crystal & system & functional & remark & result \\
\hline
Al substituting for Si at the C49-TiSi$_2$(010)/Si(001) interface & at a coverage of 0.84 × 10¹⁴ atoms cm⁻² & r2SCAN & a nearly equal site gives another shift; the contact is strongly strained; an idealized interface; this method failed its lab check & segregation energy relative to bulk silicon -1.10 eV; segregation energy from bulk C49-TiSi$_2$ -0.24 eV \\
Fe as an interstitial at the interface of SiO2 on Si(110), graded model & 1.59×10¹⁴ per cm² & r2SCAN & an idealized interface; this method failed its lab check & segregation energy relative to bulk silicon 0.02 eV; electron potential energy step due to the dopant, SiO$_2$ side minus Si side 0.00 eV \\
Bi in place of As or P at the interface of In0.5Al0.5As on InP(001) & 1.43×10¹⁴ per cm² & HSE06 & - & interface segregation energy with respect to a bulk-like site in InP -0.04 eV; interface segregation energy with respect to a bulk-like site in In$_{0.5}$Al$_{0.5}$As -0.09 eV; partitioning energy (bulk In$_{0.5}$Al$_{0.5}$As minus bulk InP) 0.05 eV; band offset shift (In$_{0.5}$Al$_{0.5}$As − InP) -0.01 eV \\
substitutional Pb on Ge or Si sites at the Si/Si$_{0.75}$Ge$_{0.25}$(001) heterointerface & at a coverage of 1.66 × 10¹⁴ atoms cm⁻² & HSE06 & the alloy is an ordered stand-in & interface segregation energy with respect to a bulk-like site in Si$_{0.75}$Ge$_{0.25}$ -0.02 eV; segregation energy relative to bulk silicon -0.03 eV; partitioning energy (bulk Si minus bulk Si$_{0.75}$Ge$_{0.25}$) 0.01 eV; shift in band alignment of silicon with respect to Si$_{0.75}$Ge$_{0.25}$ 0.00 eV \\
B in place of Si at the interface of CoSi2(111) on Si(111), type A & 1.95×10¹⁴ per cm² & r2SCAN & another sort of site lies lower; a nearly equal site gives another shift; the contact is strongly strained; the reference site may not be converged; a lone dopant may differ; an idealized interface; this method failed its lab check & segregation energy relative to bulk silicon -0.47 eV; interface segregation energy with respect to a bulk-like site in CoSi$_2$ -0.97 eV; site energy inside CoSi$_2$ with respect to that inside Si 0.50 eV \\
interstitial F atom at the Si$_{0.5}$Ge$_{0.5}$-on-Si(001) interface & at a coverage of 1.69 × 10¹⁴ atoms cm⁻² & r2SCAN & the alloy is an ordered stand-in & segregation energy relative to bulk silicon -0.03 eV; interface segregation energy with respect to a bulk-like site in Si$_{0.5}$Ge$_{0.5}$ 0.03 eV; site energy inside Si$_{0.5}$Ge$_{0.5}$ with respect to that inside Si -0.06 eV \\